DFT results

DFT-r2SCAN gives an AlNOZn(100) slab (Pca21, #29) (AlNOZn termination above AlNOZn, from the bulk band edges) a surface electron affinity of 3.48 eV.